Calculated properties

## trigonal Tl3V5O14 (space group P31m, no. 157), (10-10)-oriented surface, outermost layer O, subsurface Tl
r2SCAN meta-GGA results
calculated surface electronic gap: 1.93 eV

## RhPt2Al3 (space group P4/mmm)
r2SCAN meta-GGA results
colour parameter L*: 72
CIELAB a*: 7
b* coordinate in CIELAB colour space: 2
CIELAB chroma C*: 7

## tetragonal MgScPt (space group I4mm, no. 107), at the lattice parameters of MgScNi
HSE06 hybrid DFT results
lowest zone-centre optic mode frequency (negative when imaginary): 175.3 1/cm

## Au2InTe3 (space group Cc)
r2SCAN+rVV10 results
bulk modulus B0: 56 GPa

## cubic NaBaCrH6 (space group F-43m, no. 216)
HSE06 hybrid DFT results
calculated bandgap energy: 4.80 eV

## B3 SrTe
r2SCAN meta-GGA results
cell volume per atom: 51.8 A^3/atom

## AgHfTeO6 (space group C2/c)
r2SCAN meta-GGA results
Ag 4d PDOS per atom integrated over occupied states: 9.4
occupied Ag 4d band center relative to the valence band maximum: -2.68 eV
Hf 5d PDOS per atom integrated over occupied states: 1.6
occupied Hf 5d band center relative to the valence band maximum: -3.60 eV
Te 5s PDOS per atom integrated over occupied states: 0.7
occupied Te 5s band center relative to the valence band maximum: -9.58 eV

## cubic AcP (space group Fm-3m, no. 225), temperature: 600, bands: hse06, carriers: electrons, doping: 19
AMSET without the carriers' screening of phonons (r2SCAN's bands fitted to HSE06's, with spin-orbit coupling) results
AMSET thermopower at n = 10¹⁹ cm⁻³ and T = 600 K: -298 uV/K
AMSET power factor at 600 K and optimal electron doping: 17.9 μW/(cm K²)
AMSET-calculated best-axis power factor (PF) at 600 K, maximized over electron concentration: 17.9 μW/(cm K²)
n-type power factor anisotropy at 600 K (AMSET, best-axis peak over worst-axis value at the same doping): 1.0
peak dimensionless figure of merit for electron carriers at 600 K with an assumed phonon thermal conductivity κph: 0.65

## tetragonal CaUPd6 (space group P4/mmm, no. 123)
r2SCAN meta-GGA results
electronic density of states N(EF) with SO coupling: 0.37 per eV per atom

## a-Sn0.49Zn0.26Al0.18In0.07O1.615
r2SCAN+rVV10 results
remark: a learned potential made the glass; this method failed its lab check; its conductivities tend to be low
κAF at 600 K: 0.931 W/mK

## α-Hf2O(PO4)2
G0W0@r2SCAN results
calculated Eg (G0W0): 8.08 eV

## Ba2MgSe3 (space group Pnma)
r2SCAN+rVV10 results
bulk/shear modulus ratio: 1.75
longitudinal wave velocity: 3.88 km s⁻¹
sound velocity vT (shear mode): 2.21 km s⁻¹
vm: 2.45 km s⁻¹
Debye temp.: 234 K
minimal lattice thermal conductivity (k_min): 0.47 W/mK